* Ba2GaSnN (barium gallium tin nitride) (P2_1/m, No. 11): r2SCAN+rVV10 interband onset 0.51 eV, sunlight absorbed by an opaque piece 64 %, daylight through a 10 nm film 43 %, width of hyperbolic range 0.00 eV, mean interband ε2 from 800 to 2500 nm 9.1
* Cs-Li-Tl-Bi compound Cs2LiTlBi2 (Ibam, No. 72): r2SCAN+rVV10 interband onset 0.53 eV, sunlight absorbed by an opaque piece 63 %, daylight through a 10 nm film 45 %, width of hyperbolic range 0.00 eV, mean interband ε2 from 800 to 2500 nm 7.8